(100) TiRhBi surface (space group F$\bar{4}$3m, #216) by r²SCAN (remark: may be polar) => surface formation energy 1.72 J/m²